Simulation summary

TiCrSb (Pnma) | HSE06 (remark: doubtful) | magnetic moment 0.00 μB/atom
LaNiAg (Cmcm) | r2SCAN | rigidity modulus 23 GPa | Young's modulus 62 GPa